Calculated properties

MgCaSiO4 olivine | r²SCAN | mean Bader basin volume (Ca) 12.0 Å³ | mean Bader basin volume (Mg) 4.8 Å³ | mean Bader basin volume (Si) 2.9 Å³ | mean Bader basin volume (O) 16.3 Å³
Al2Ga2Ca (P4/nmm, #129) | r²SCAN | mean Bader basin volume (Ca) 14.9 Å³ | mean Bader basin volume (Ga) 29.6 Å³ | mean Bader basin volume (Al) 13.2 Å³
BiK2IO6 (Fm-3m, #225) | r²SCAN | mean Bader basin volume (K) 17.6 Å³ | mean Bader basin volume (Bi) 16.4 Å³ | mean Bader basin volume (I) 8.5 Å³ | mean Bader basin volume (O) 14.5 Å³
OsAsSe (P21/c) | r²SCAN | mean Bader basin volume (Os) 17.0 Å³ | mean Bader basin volume (As) 17.6 Å³ | mean Bader basin volume (Se) 18.9 Å³